| compound | symmetry | theory | result |
|---|---|---|---|
| TaNi₃ | R-3m, #166 | EAM (force field) | unit cell volume (hexagonal axes) 427.3 Å³; number of formula units Z 9; volume per atom 11.87 Å³ |
| InGaPSb | Pmm2 | DFT-r2SCAN | volume of the unit cell 108.7 Å³; number of formula units Z 1 |